Calculated properties

Formula; Symmetry; System; Method; Remark; Result
As2Se3(010)/BiOI(001); -; -; r2SCAN+rVV10 with HSE06 band edges; -; valence band offset E_v(As2Se3) − E_v(BiOI) 1.22 eV
Al4GaTi; Cmc2_1; -; DFT-r2SCAN; -; "CIELAB lightness L* 84; redness (a*) 0.00; CIELAB b* (+ yellow, − blue) -1; C*_ab 1"
AgAlGe2O6; C2/c; -; DFT-r2SCAN; -; computed band-gap energy 2.0 eV
amorphous BeCaO2 on GaN; -; -; dielectric-dependent PBE0; a learned potential made the glass; computed forbidden gap width of the dielectric 6.09 eV
CuBSe2; C2/m; T/K = 300; DFT-r2SCAN; "metallic, and in good metals electrons carry most of the heat; the lattice part leaves out scattering by electrons, so may be too high"; "lattice thermal conductivity along the a axis within a single 100 nm grain 1.8 W m⁻¹ K⁻¹; grain-interior phonon thermal conductivity parallel to b at 100 nm grain size 1.1 W m⁻¹ K⁻¹; grain-interior phonon thermal conductivity parallel to c at 100 nm grain size 2.0 W m⁻¹ K⁻¹"
amorphous Al0.5P0.5O1.45N0.36 on GaN; -; -; dielectric-dependent PBE0; a learned potential made the glass; computed forbidden gap width of the dielectric 7.38 eV
TlBaAg2Te4; I4mm; -; DFT-r2SCAN; -; magnetic moment per atom 0.0 μB per atom
ZrKCsS3; C2/c; Nb-for-Zr substitution; r2SCAN+rVV10 with HSE06 band edges; -; emission FWHM at 300 K for hole capture in charge state 0 0.42 eV
NpLa3Tl4S8; R-3m; -; DFT-HSE06; -; computed band-gap energy 2.4 eV
Y4Sr3O9; R32; -; r2SCAN+rVV10; -; atomic volume 16 A^3/atom
B30Mo70 amorphous alloy; -; -; DFT-r2SCAN; a learned potential made the glass; "isochoric specific heat capacity from harmonic phonons at 100 K 0.156 J g⁻¹ K⁻¹; isochoric specific heat capacity from harmonic phonons at 150 K 0.215 J g⁻¹ K⁻¹; isochoric specific heat capacity from harmonic phonons at 200 K 0.252 J g⁻¹ K⁻¹; isochoric specific heat capacity from harmonic phonons at 250 K 0.278 J g⁻¹ K⁻¹; isochoric specific heat capacity from harmonic phonons at 300 K 0.296 J g⁻¹ K⁻¹; isochoric specific heat capacity from harmonic phonons at 400 K 0.317 J g⁻¹ K⁻¹"
cubic scandium(III) fluoride; -; (110) facet, a half-occupied layer of F termination above ScF; DFT-r2SCAN; -; computed forbidden gap width at the crystal surface 5.84 eV
SnNb3H2; Ama2; -; DFT-r2SCAN; -; "real part of the dielectric constant at a wavelength of 633 nm 6.8; imaginary permittivity ε″ at 633 nm 30"
PtRhAc4Br2; P2/m; -; r2SCAN+rVV10; -; "CIELAB lightness L* 64; redness (a*) 8; CIELAB b* (+ yellow, − blue) 4; C*_ab 9"
AlGa2Rh; Cmcm; -; DFT-r2SCAN; -; "V_zz(Rh) 4.87 ×10²¹ V/m²; η_Q(Rh) 0.03; V_zz(Ga) -5.30 ×10²¹ V/m²; η_Q(Ga) 0.81; magnitude of the Ga quadrupole coupling constant 21.9 MHz; highest pure quadrupole resonance frequency of gallium 12.1 MHz"
SnAl2Mn; P4/mmm; -; DFT-r2SCAN; -; "volumetric mass density 5.26 g/cm^3; energy relative to competing phases 300 meV per atom; cohesive energy per atom 3.32 eV per atom; density of states at the Fermi level 0.44 per eV per atom"